altaite (PbTe), O_Te defect, growth conditions giving the lowest defect formation energy | r2SCAN+rVV10 with HSE06 band edges | formation energy with Fermi level at valence band top (charge +2): 1.80 eV | formation energy with Fermi level at valence band top (charge 0): 0.98 eV | formation energy with Fermi level at valence band top (charge -1): 2.22 eV | formation energy with Fermi level at valence band top (charge -2): 3.02 eV
Sr2ScGaS5 [Cmc21, #36], Sc_Ga defect, growth conditions giving the lowest defect formation energy | r2SCAN with HSE06 band edges (remark: further charges may be stable) | formation energy with Fermi level at valence band top (charge +2): 0.48 eV | formation energy with Fermi level at valence band top (charge 0): 0.51 eV
cubic antiperovskite Ca3GeO, N_Ge defect, growth conditions giving the lowest defect formation energy | r2SCAN with HSE06 band edges | formation energy with Fermi level at valence band top (charge +1): 2.64 eV | formation energy with Fermi level at valence band top (charge 0): 2.94 eV | formation energy with Fermi level at valence band top (charge -1): 3.72 eV
BiTeI [P21/m], Mn on Bi's site, in equilibrium with the phases into which the crystal would decompose | r2SCAN+rVV10 with HSE06 band edges | formation energy with Fermi level at valence band top (charge -1): 1.42 eV